DFT results

I-42d CuGaTe2(110) deposited on F-43m GaSb(110) by r2SCAN+rVV10 with dielectric-dependent hybrid r2SCAN band edges (remark: this method missed its lab check) → conduction band offset Ec(CuGaTe2) − Ec(GaSb) 0.30 eV
R3m GeTe(11-20) deposited on Cc Cu2SiS3(010) by r2SCAN+rVV10 with HSE06 band edges → conduction band offset Ec(GeTe) − Ec(Cu2SiS3) -1.26 eV